orthorhombic LiMg$_2$InSe$_4$ (space group Pmn2$_1$, no. 31), Li on the Mg site (Li$_{Mg}$) | r²SCAN+rVV10 with HSE06 band edges | emission bandwidth at 300 K for electron capture by a center of charge 0: 0.42 eV
orthorhombic TiGeO$_4$ (space group Cmmm, no. 65), vacancy on the O sublattice (V$_{O}$), Wyck. 4h, x/a = 0.2, y/b = 0, z/c = 0.5 | r²SCAN with HSE06 band edges (remark: further charges may be stable) | full width at half maximum of the emission band at 300 K for hole capture at charge +1: 0.56 eV
monoclinic Ga$_2$Se$_3$, Se self-interstitial (Se$_{i}$) | r²SCAN with HSE06 band edges (remark: further charges may be stable) | emission bandwidth at 300 K for electron capture by a center of charge +1: 0.42 eV
tetragonal MgZn$_3$S$_4$ (space group I-42m, no. 121), vacancy on the S sublattice (V$_{S}$) | r²SCAN with HSE06 band edges | emission bandwidth at 300 K for electron capture by a center of charge +1: 0.57 eV
tetragonal Li$_2$CN$_2$ (space group I4/mmm, no. 139), Cu incorporated on the Li sublattice (Cu$_{Li}$) | r²SCAN with HSE06 band edges | emission bandwidth at 300 K for electron capture by a center of charge +1: 0.67 eV
MgHf2O5 (space group Cmcm), Mg on Hf's site | r²SCAN with HSE06 band edges (remark: further charges may be stable) | emission bandwidth at 300 K for electron capture by a center of charge -1: 0.74 eV
tetragonal Zn$_2$SiO$_4$ (space group I-42d, no. 122), vacancy on the Zn sublattice (V$_{Zn}$) | r²SCAN with HSE06 band edges (remark: further charges may be stable) | emission bandwidth at 300 K for electron capture by a center of charge -1: 0.72 eV
DyPS4 (space group I4_1/acd, #142), F at the S position, site 32g at 0.09 0.11 0.0 | r²SCAN with HSE06 band edges | emission bandwidth at 300 K for electron capture by a center of charge 0: 0.55 eV
monoclinic BaS$_2$ (space group C2/c, no. 15), As incorporated on the S sublattice (As$_{S}$) | r²SCAN+rVV10 with HSE06 band edges | full width at half maximum of the emission band at 300 K for hole capture at charge -1: 0.39 eV
Na3NdSc2Te6 (space group C2/m), Zr on Sc's site | r²SCAN+rVV10 with HSE06 band edges | full width at half maximum of the emission band at 300 K for hole capture at charge 0: 0.26 eV
SrMg3SiN4 (space group I41/a), C on N's site, site 16f at 0.05 0.08 0.2 | r²SCAN with HSE06 band edges | emission bandwidth at 300 K for electron capture by a center of charge 0: 0.58 eV
LaS2 (space group Pnma), N on S's site, site 4c at 0.1 0.25 0.66 | r²SCAN with HSE06 band edges | full width at half maximum of the emission band at 300 K for hole capture at charge -1: 0.40 eV